Simulation summary

RhZn2In in #119 by r²SCAN -> electron-phonon resistivity at 300 K 25.0 uOhm cm
RhPd4Zn5 in #123 by r²SCAN -> electron-phonon resistivity at 300 K 6.4 uOhm cm
Mg3La in #194 by r²SCAN -> electron-phonon resistivity at 300 K 109.9 uOhm cm
Ti3CAs in #63 by r²SCAN -> electron-phonon resistivity at 300 K 34.0 uOhm cm
Pt5AlP in #123 by PBEsol + spin-orbit coupling -> electron-phonon resistivity at 300 K 22.0 uOhm cm
Zr3AuAl3Si2 in #189 by r²SCAN (remark: doubtful) -> electron-phonon resistivity at 300 K 160.5 uOhm cm
Zr3O in #182 by r²SCAN -> electron-phonon resistivity at 300 K 110.0 uOhm cm
HfCuNi in #107 by PBEsol -> electron-phonon resistivity at 300 K 16.2 uOhm cm
La4GaPS2 in #10, on the lattice of Y4GaPS2 by PBEsol -> electron-phonon resistivity at 300 K 47.8 uOhm cm
BaZn2 in #191 by r²SCAN -> electron-phonon resistivity at 300 K 32.9 uOhm cm
ordered Hf0.125Ti0.875N in #225 by PBEsol + spin-orbit coupling -> electron-phonon resistivity at 300 K 18.0 uOhm cm
LaScPt2Ga2 in #164 by r²SCAN -> electron-phonon resistivity at 300 K 36.4 uOhm cm
CoNiCuAl3 in #156, +1.6% biaxial strain in the (11-20) plane, other dimensions held by r²SCAN -> electron-phonon resistivity at 300 K 9.3 uOhm cm
MoCu in #38 by PBEsol -> electron-phonon resistivity at 300 K 61.0 uOhm cm
MoRh in #123 by PBEsol -> electron-phonon resistivity at 300 K 6.3 uOhm cm
ordered Zr0.5Hf0.5Ru in #123, on the lattice of ZrTaRu2 by PBEsol -> electron-phonon resistivity at 300 K 6.8 uOhm cm
fluorite-type ScH2 by r²SCAN -> electron-phonon resistivity at 300 K 15.0 uOhm cm
NiIr2 in #71 by PBEsol + spin-orbit coupling -> electron-phonon resistivity at 300 K 12.0 uOhm cm